Calculated properties

[DFT (r2SCAN)] HoIrF7 (P21): NV (300 K) = 1.4e+21 cm⁻³, VB1–VB2 splitting in the spin channel of the VBM = 0.00 eV, energy offset to the valence-band maximum of the other spin channel = 0.25 eV
[DFT (r2SCAN)] PuNb₂O₈ (#12): NV (300 K) = 2.6e+20 cm⁻³, VB1–VB2 splitting in the spin channel of the VBM = 0.03 eV, energy offset to the valence-band maximum of the other spin channel = 0.33 eV